First-principles data

tetragonal ordered HgSe0.5Te0.5 (P-4m2), P-4m2 order with 67% unlike pairs / MACE-MPA-0 (machine-learned potential) / relative energy vs. the P-4m2 ordering with 33% heteroatomic pairs: 0.479 meV atom⁻¹